Computed values

At the PBEsol level, rock-salt YS (Fm-3m) shows a volume of the conventional unit cell of 162.6 Å³ and a number of atoms in the cell of 8. According to r2SCAN, TiRu (Imma) has a conventional cell volume (8 atoms) of 117.1 Å³ and a volume per atom of 14.63 Å³. At the PBEsol level, Be3CdZn3Se7 (R3m, #160) shows a volume of the unit cell (hexagonal axes) of 869.9 Å³ and a number of atoms in the cell of 42. According to r2SCAN, NiSi3 (P21/m, #11) has a cell volume (Z = 2) of 111.8 Å³. According to PET-OMat-S (machine-learned potential), L12 Pd3Fe (Pm-3m) has a cell volume (Z = 1) of 58.76 Å³. According to PBEsol, LaAcAg2As4 (Cm) has a volume of the conventional unit cell of 362.1 Å³ and a number of formula units Z of 2. At the LDA level, Hf2SSeTe2 (P3m1) shows a unit cell volume of 150.1 Å³ and a number of formula units Z of 1. At the PBE level, Rb2HgF4 (I4/mmm, #139) shows a unit-cell volume (14 atoms) of 307.5 Å³. According to PBEsol, HfTi3Si2Ge2 (Fmmm, #69) has a conventional cell volume of 499.2 Å³ and a number of atoms in the cell of 32. According to r2SCAN+U, tetragonal potassium trifluorochromate(II) has a unit cell volume (Z = 4) of 293.2 Å³. At the r2SCAN level, BeAl2SiN4 (Pmn21, #31) shows a cell volume (Z = 2) of 150.1 Å³. At the PBEsol level, TiNbGeSi3 (C2, #5) shows a cell volume V (12 atoms) of 174.1 Å³. According to r2SCAN, tetragonal CsAuBr3 perovskite (I4/mmm, #139) has a conventional cell volume (20 atoms) of 697.3 Å³. According to PET-MAD-S 1.6+D3(BJ) (machine-learned potential), BiSbSeTe2 (R3m) has a conventional cell volume (hexagonal axes, 15 atoms) of 475.8 Å³. At the r2SCAN level, CaMgAg4In2 (C2/m, #12) shows a cell volume V of 325.5 Å³ and a number of atoms in the cell of 16. At the PBEsol level, Zr4GeSi7 (C2, #5) shows a unit-cell volume of 393.5 Å³ and a number of formula units Z of 2. According to r2SCAN, Sc6BeP (P21/m, #11) has a conventional cell volume (Z = 2) of 334.7 Å³ and a volume per atom of 20.92 Å³. At the r2SCAN level, Zn2Ga (P-3m1, #164) shows a unit-cell volume (Z = 1) of 46.23 Å³. At the r2SCAN level, AcPb3 (Pm-3m, #221) shows a unit-cell volume of 128.8 Å³ and a number of atoms in the cell of 4. At the r2SCAN level, NaNiAs (P4/nmm) shows a cell volume V (Z = 2) of 106.8 Å³. At the LDA level, BaAgAs (P63/mmc, #194) shows a conventional cell volume of 155.1 Å³ and a number of atoms in the cell of 6. According to PET-MAD-S 1.6 (machine-learned potential), Cd5Hg2Te7 (R3m, #160) has a unit cell volume (hexagonal axes) of 1482 Å³, a number of formula units Z of 3 and a volume per atom of 35.28 Å³. According to vdW-DF2, SnHgS2 (P-6m2) has a cell volume (8 atoms) of 269.2 Å³. At the PBEsol level, ZnCdFe4O8 (F-43m, #216) (remark: not the ground state) shows a volume of the unit cell of 614.6 Å³ and a number of formula units Z of 4. At the r2SCAN level, Pb2Ge8SeS3Te6 (Cm, #8) shows a volume of the unit cell (40 atoms) of 1074 Å³. At the r2SCAN level, vanadium(IV) oxide (Pbca, #61) shows a volume of the conventional unit cell of 247.0 Å³ and a number of atoms in the cell of 24. According to SCAN, half-Heusler LuPtSb (F-43m) has a cell volume V of 266.2 Å³ and a number of atoms in the cell of 12. According to PET-OMat-S (machine-learned potential), SrHOF (P63mc) has a cell volume of 113.7 Å³, a number of atoms in the cell of 8 and a volume per atom of 14.22 Å³. According to HSEsol, AgCd2InS4 (Cm, #8) has a volume of the unit cell (Z = 2) of 388.2 Å³ and a volume per atom of 24.26 Å³. At the PBE level, Pr2Fe3B12 (Pmm2, #25) shows a cell volume V of 164.9 Å³ and a number of atoms in the cell of 17. At the r2SCAN level, SrScAgSe3 (Cmcm) shows a conventional cell volume (24 atoms) of 579.5 Å³. According to PBE+U, CdVFeO4 (Pnma, #62) has a cell volume of 310.0 Å³, a number of atoms in the cell of 28 and a volume per atom of 11.07 Å³.